Simulation summary

Task: estimate the r2SCAN+rVV10 result for K$_2$Th$_2$S$_5$ [Cmce].
Answer: splitting of the top two valence bands 0.00 eV

Q: What does r2SCAN meta-GGA give for La5Y3O12 [I212121]?
A: The splitting of the top two valence bands is 0.05 eV.